LDA predicts that a neutral Mn vacancy in Y3Mn2Ge7 in P2/m (24-atom cell) has a DOS within ~0.4 eV of E_F of 0.710 states/eV per atom, a spin polarization near E_F of -1.90 %, a total magnetic moment per cell of 1.869 Bohr magnetons and a largest local magnetic moment (spin contribution) of 1.855 Bohr magnetons. rVV10 gives monoclinic W₄Te₇S in Pm, No. 6 (-1.5% biaxial strain in the (001) plane) a DOS within ~0.4 eV of E_F of 0.282 states/eV per atom, a ΔE vs. the undeformed cell of 5.791 meV atom⁻¹ and a ⟨σ_∥⟩ (tension positive) of -2.538 GPa. TASK predicts that Ta4Se3S5 in Cm has a DOS within ~0.4 eV of E_F of 0.443 states/eV per atom. vdW-DF-cx gives orthorhombic Ti₃Ni₄Ge₂Si₂ in Immm, No. 71 a DOS within ~0.4 eV of E_F of 0.559 states/eV per atom.